Simulation summary

WTaC2 (Imm2) by PBEsol => unit-cell volume (8 atoms) 86.19 Å³
ScInN<sub>2</sub> (R-3m, #166) by r2SCAN => unit-cell volume (hexagonal axes) 143.9 Å³, number of atoms in the cell 12
FeScTaO<sub>5</sub> (Cmc2<sub>1</sub>, #36) by r2SCAN+U => unit-cell volume (32 atoms) 411.5 Å³, volume per atom 12.86 Å³
CsAg<sub>2</sub>Fe<sub>3</sub>F<sub>12</sub> (P1, #1) by r2SCAN => unit-cell volume 292.1 Å³, number of atoms in the cell 18